Simulation summary

Task: estimate the r²SCAN+rVV10 result for cubic ScRhFeCd [F-43m, #216].
Answer: unit cell volume (Z = 4) 259.0 Å³

Task: estimate the r2SCAN meta-GGA result for Ta2Au2In [I4/mmm].
Answer: cell volume V (Z = 2) 187.5 Å³ and volume per atom 18.75 Å³

Q: What does DFT (PBE) give for triclinic KLi4NbO5 [P-1, #2]?
A: The conventional cell volume is 249.3 Å³ and the number of atoms in the cell is 22.

Q: What does r2SCAN meta-GGA give for Co3In2Ge2 [C2/m]?
A: The cell volume V (14 atoms) is 222.7 Å³.

Task: estimate the r2SCAN meta-GGA result for monoclinic ordered In0.5Al0.5P0.5As0.5 [Pm, #6].
Answer: cell volume V 290.1 Å³ and number of atoms in the cell 12

Q: What does DFT (PBEsol) give for cubic Mo6NiGa [Pm-3, #200]?
A: The unit cell volume is 116.1 Å³, the number of atoms in the cell is 8 and the volume per atom is 14.51 Å³.

Task: estimate the DFT (PBE) result for TlF [Fm-3m].
Answer: unit cell volume 183.6 Å³, number of atoms in the cell 8 and volume per atom 22.95 Å³

Q: What does PET-MAD-S 1.6 (machine-learned potential) give for rhombohedral HfSn [R-3m, #166]?
A: The unit-cell volume (hexagonal axes, Z = 3) is 132.3 Å³.